First-principles data

Crystal	Symmetry	System	Method	Remark	Result
CoCr3Te6	P-31m, trigonal	-	r2SCAN with spin-orbit coupling, self-consistent	-	MAE per unit volume K in r2SCAN with self-consistent spin-orbit coupling 2.09 MJ/m³; self-consistent r2SCAN magnetic anisotropy energy per magnetic atom 0.801 meV
Gd2PoS2	P-3m1, trigonal	-	r2SCAN+rVV10	-	E(VB) − E(VB−1) in the spin channel of the valence-band maximum 0.00 eV
K2CuGeBr5	Cmc21, orthorhombic	-	r2SCAN+rVV10	-	electron DOS mass mde 1.7 m0; 300 K effective density of conduction-band states NC 5.7e+19 cm^-3; energy difference between the first and second conduction bands 0.07 eV; mh* 2.6 m0; hole density-of-states effective mass 4.8 m0; effective valence band density of states (300 K) 2.7e+20 cm^-3
Zn2GaMoO5	P63/mmc, hexagonal	-	r2SCAN+U	-	max. atomic moment 1.81 μ_B; magnetization 0.00 T; energy of the lowest non-ferromagnetic order relative to the ferromagnetic state -30 meV per magnetic atom
Bi6VO12	R-3, rhombohedral	-	r2SCAN meta-GGA	-	Re εr at 633 nm wavelength 11; optical dielectric constant (imaginary part, 633 nm) 5.4
Y4IrIn	F-43m, cubic	(111)-oriented surface, 3 Y termination above IrIn3 and, on the other side, 3 Y termination above Y	r2SCAN meta-GGA	-	mean surface energy γ 1.24 J/m²; mean tensile surface stress averaged over in-plane directions 1.0 N/m
Sr2Y2Sn2S	I4/mmm, tetragonal	-	r2SCAN meta-GGA	-	450 nm reflectance 43 %; 550 nm reflectance 38 %; 633 nm reflectance 43 %; 650 nm reflectance 43 %
BaSrRh2N2	P-4m2, tetragonal	-	r2SCAN meta-GGA	-	λ at the reflectance dip 520 nm; reflectance at the local minimum of the reflection spectrum 27 %
MnCoNi2Ge2	P-3m1, trigonal	-	r2SCAN meta-GGA	-	max. atomic moment 3.66 μ_B; magnetization 0.00 T; unsigned degree of spin polarisation at EF 0.00 %; energy of the lowest non-ferromagnetic order relative to the ferromagnetic state -47 meV per magnetic atom
Ba2AuN2	C2/c, monoclinic	-	r2SCAN meta-GGA	-	upper limit of the phonon spectrum 1338 cm⁻¹; arithmetic mean of the phonon frequencies 224 cm⁻¹; Debye temperature from the mean phonon frequency 429 K; max. phononic bandgap width 761 cm⁻¹; ZPE 41.6 meV atom⁻¹; mass-specific isochoric heat capacity at 298 K 0.220 J/(g K)
Mg4RhPd2Au	R-3m, rhombohedral	+2% axial strain along [0001] at fixed cross-section	r2SCAN meta-GGA	without LO-TO splitting	ω_max(Γ) 292 cm⁻¹
Ag2SiF6	C2/m, monoclinic	conduction electrons	HSE06 + spin-orbit coupling	-	Seebeck coefficient α for a doping density of 1e+18/cm³ at 900 K -562 uV/K; Seebeck coefficient α for a doping density of 1e+19/cm³ at 900 K -365 uV/K; Seebeck coefficient α for a doping density of 1e+20/cm³ at 900 K -179 uV/K